| Compound | Symmetry | System | Method | Computed band gap [eV] |
|---|---|---|---|---|
| ordered W₀.₄Mo₀.₆C | P-6m2 | - | r2SCAN | 0.00 |
| AgF₆InRb | C2 | - | HSE06 | 0.00 |
| Cl₁₀Mn₃Te | Pnn2 | - | HSE06 | 2.73 |
| PdPtH6 | R-3 | +1.6% biaxial strain in the (10-10) plane | r2SCAN | 0.00 |
| C3H9ClSn | P21/m | - | optB88-vdW | 4.65 |
| CrZn3 | I4/mmm | spins ferromagnetic | HSE06 | 0.00 |
| hexagonal-diamond Ge | P63/mmc | - | HSE06 | 0.38 |
| ordered Cd₀.₂₅Mg₀.₇₅S₀.₇₅Se₀.₂₅ | R3m | - | r2SCAN+D3(BJ)-ATM | 2.77 |
| SrAg2Se2 | R-3m | - | HSE06 | 0.82 |
| Na4In3AlSe8 | R-3m | - | r2SCAN | 1.42 |
| PtSeSO8 | Cm | +1.6% biaxial strain in the (010) plane, other dimensions held | r2SCAN+rVV10 | 2.19 |
| CH7N7O4 | Pc | +1.5% biaxial strain in the (001) plane, other dimensions held | HSE06+D3 | 3.98 |
| Cl₃FH₂Na₂ | Pm | - | HSE06 | 6.36 |
| Ce4AmO9 | Imm2 | - | HSE06 | 0.29 |
| AgBiLaO | P4/nmm | - | r2SCAN | 0.00 |
| C₄Ti₂VZr | C2/m | under biaxial strain of -1.2% in the (001) plane | LDA | 0.00 |
| C₇H₆CuIN₄ | C2 | - | HSE06 | 2.87 |
| Rb2Zn3O4 | C2/c | - | HSE06 | 3.13 |
| Ca₃Ga₂GeSi | Imm2 | - | r2SCAN | 0.00 |
| HfO₆RaTe | P-31c | - | HSE06 | 4.44 |
| Co₃Mn₅ | Cmmm | - | r2SCAN | 0.00 |
| AgCuZr₂ | P4mm | - | HSE06 | 0.00 |
| Ba2AlSe3 | R-3c | - | HSE06 | 2.38 |
| K3AuS2 | R-3c | - | HSE06 | 3.58 |
| AgCdO₂ | C2/m | - | HSE06 | 0.69 |
| Bi₂Cs₂O₅ | Imma | - | HSE06 | 0.00 |
| Na₄PbS₄ | P-42₁c | - | r2SCAN | 1.77 |
| Ra2Sn | Fm-3m | - | G0W0 with spin-orbit coupling | 0.23 |
| HfS₄Se₂Sn₂ | Cm | under biaxial strain of -2.4% in the (001) plane | HSE06+D3(BJ) | 1.06 |
| GaO₄Ru | P2₁/c | - | HSE06 | 1.71 |
| Li2ZnGeO4 | Pc | - | HSE06 | 5.10 |
| ordered Cs₀.₇₅Rb₁.₂₅Te | Pm | - | r2SCAN+D3(BJ) | 2.18 |